Simulation summary

| Compound | Space group | Method | Remark | Total spin moment [μB per formula unit] |
|---|---|---|---|---|
| BaCoSiO₆ | P312, #149 | PBEsol+SOC | not the ground state | 2.82 |
| BaBiO₂I | P4/mmm, #123 | r²SCAN+rVV10 | - | 0.00 |
| Hg₃Te₂I₂ | R32, #155 | rev-vdW-DF2 | - | 0.00 |
| Mg₂Co₃Fe₃C₂ | P4̄m2, #115 | r2SCAN | another spin order may be lower | 10.35 |
| WFeBi₂ | P4/nmm, #129 | r²SCAN+rVV10 | the magnetic order is undecided | 2.73 |
| indium antimonide (InSb) | Immm, #71 | r2SCAN | - | 0.00 |
| L21 ScCu₂In | - | r2SCAN | - | 0.00 |
| KCuThSeS₂ | Cmcm, #63 | HSE06 | - | 0.00 |